Simulation summary

crystal	space group	theory	result
α-Nd$_2$S$_3$	-	r2SCAN	rms displacement along one axis at 298 K (Nd) 0.081 Å; rms displacement along one axis at 298 K (S) 0.086 Å
TlSc3(BO3)4	R32	r2SCAN	rms displacement along one axis at 298 K (Tl) 0.081 Å; rms displacement along one axis at 298 K (Sc) 0.068 Å; rms displacement along one axis at 298 K (B) 0.075 Å; rms displacement along one axis at 298 K (O) 0.090 Å
intermetallic LuAu$_2$	I4/mmm	r2SCAN	rms displacement along one axis at 298 K (Lu) 0.076 Å; rms displacement along one axis at 298 K (Au) 0.091 Å
Ga4B6O15	R3	r2SCAN	rms displacement along one axis at 298 K (Ga) 0.066 Å; rms displacement along one axis at 298 K (B) 0.073 Å; rms displacement along one axis at 298 K (O) 0.079 Å
C$_2$H$_6$MnO$_6$P$_2$	P$\bar{1}$	r²SCAN+rVV10	rms displacement along one axis at 298 K (Mn) 0.095 Å; rms displacement along one axis at 298 K (H) 0.176 Å; rms displacement along one axis at 298 K (C) 0.112 Å; rms displacement along one axis at 298 K (P) 0.088 Å; rms displacement along one axis at 298 K (O) 0.117 Å
Lu3CuO6	P-1	r2SCAN	rms displacement along one axis at 298 K (Lu) 0.073 Å; rms displacement along one axis at 298 K (Cu) 0.062 Å; rms displacement along one axis at 298 K (O) 0.077 Å
RhSbTe	P2$_1$3	r2SCAN	rms displacement along one axis at 298 K (Rh) 0.061 Å; rms displacement along one axis at 298 K (Sb) 0.066 Å; rms displacement along one axis at 298 K (Te) 0.065 Å
strontium palladium phosphide SrPdP	P6$_3$/mmc	r2SCAN	rms displacement along one axis at 298 K (Sr) 0.095 Å; rms displacement along one axis at 298 K (Pd) 0.094 Å; rms displacement along one axis at 298 K (P) 0.099 Å
thallium thulium selenide TlTmSe$_2$	R$\bar{3}$m	r²SCAN+rVV10	rms displacement along one axis at 298 K (Tl) 0.148 Å; rms displacement along one axis at 298 K (Tm) 0.092 Å; rms displacement along one axis at 298 K (Se) 0.095 Å
lanthanum copper ruthenium oxide LaCu$_3$Ru$_4$O$_{12}$	Im$\bar{3}$	r2SCAN	rms displacement along one axis at 298 K (La) 0.067 Å; rms displacement along one axis at 298 K (Cu) 0.064 Å; rms displacement along one axis at 298 K (Ru) 0.052 Å; rms displacement along one axis at 298 K (O) 0.076 Å
bismuth iron oxide BiFeO$_3$	C2/c	r²SCAN+U	rms displacement along one axis at 298 K (Bi) 0.084 Å; rms displacement along one axis at 298 K (Fe) 0.071 Å; rms displacement along one axis at 298 K (O) 0.096 Å
Ti5Se4	I4/m	r2SCAN	rms displacement along one axis at 298 K (Ti) 0.079 Å; rms displacement along one axis at 298 K (Se) 0.078 Å
magnesium arsenide MgAs$_2$	I4$_1$22	r2SCAN	rms displacement along one axis at 298 K (Mg) 0.122 Å; rms displacement along one axis at 298 K (As) 0.105 Å
Na$_2$PtTeO$_6$	P$\bar{3}$1c	r2SCAN	rms displacement along one axis at 298 K (Na) 0.104 Å; rms displacement along one axis at 298 K (Pt) 0.064 Å; rms displacement along one axis at 298 K (Te) 0.066 Å; rms displacement along one axis at 298 K (O) 0.086 Å
Ba$_3$Ca$_3$As$_4$P$_2$	P$\bar{6}$2m	r²SCAN+rVV10	rms displacement along one axis at 298 K (Ba) 0.102 Å; rms displacement along one axis at 298 K (Ca) 0.109 Å; rms displacement along one axis at 298 K (As) 0.112 Å; rms displacement along one axis at 298 K (P) 0.109 Å
vanadium oxide V$_2$O$_5$	Pnma	r²SCAN+rVV10	rms displacement along one axis at 298 K (V) 0.082 Å; rms displacement along one axis at 298 K (O) 0.111 Å